First-principles data

| Compound | Space group | Theory | Result |
|---|---|---|---|
| Pd2Si3 | P6_3/mmc, hexagonal | MS0 | unit cell volume 155.4 Å³; number of formula units Z 2 |
| Li4Pb | R-3m, rhombohedral | r2SCAN meta-GGA | unit cell volume (hexagonal axes) 280.2 Å³; number of atoms in the cell 15; volume per atom 18.68 Å³ |
| Li | Im-3m, cubic | DFT (PBEsol) | unit cell volume (2 atoms) 40.54 Å³ |
| Fe2Cu3Ge | P6_3/mmc, hexagonal | r2SCAN meta-GGA | unit cell volume 149.7 Å³; number of atoms in the cell 12 |
| La2Th | P6/mmm | r²SCAN+rVV10 | unit cell volume 101.6 Å³; number of formula units Z 1 |
| YFe2P2 | I4/mmm, tetragonal | r²SCAN+rVV10 | unit cell volume (Z = 2) 136.0 Å³; volume per atom 13.60 Å³ |
| HfZr2Rh3 | Immm, orthorhombic | r2SCAN meta-GGA | unit cell volume (12 atoms) 214.1 Å³; volume per atom 17.84 Å³ |
| AlPaBr6Cl2 | P1 | r2SCAN meta-GGA | unit cell volume 356.0 Å³; number of formula units Z 1 |
| Zr4PtGa | I422, tetragonal | r2SCAN meta-GGA | unit cell volume 243.2 Å³; number of atoms in the cell 12 |
| Sr3Ca6Sn2GeS12 | Pmm2, orthorhombic | r²SCAN+rVV10 | unit cell volume 579.1 Å³; number of formula units Z 1 |
| Pb3HfTi2O9 | Pm, monoclinic | DFT (PBEsol) | unit cell volume 196.2 Å³; number of atoms in the cell 15; volume per atom 13.08 Å³ |
| Ba2ZrTiO6 | P4mm, tetragonal | DFT (PBEsol) | unit cell volume (10 atoms) 138.1 Å³ |